When LiAgCuMg4In2AlS10 (P1) is calculated with the study of doping limits (r2SCAN, against HSE06's band edges), the p-type doping limit above the valence-band top is 1.00 eV, the n-type doping limit below the conduction-band bottom is 1.07 eV and the lower doping limit is 1.00 eV.
When HgInPSe (R3m) is calculated with the study of doping limits (r2SCAN, against HSE06's band edges), the p-type doping limit above the valence-band top is 0.98 eV.